DFT results

LiCs₃BS₄ (C2/m, #12) | r2SCAN | unit-cell volume 1230 Å³ | number of formula units Z 4
AuNi₂Hf₂ (P4/mbm, #127) | PET-OMat-S (machine-learned potential) | unit-cell volume 161.3 Å³ | number of atoms in the cell 10
Ca2Ag5Ga3 (Cmc21) | r2SCAN | unit-cell volume (40 atoms) 797.2 Å³
Mn2TiN3 (P-3m1) | r2SCAN | unit-cell volume (Z = 1) 57.30 Å³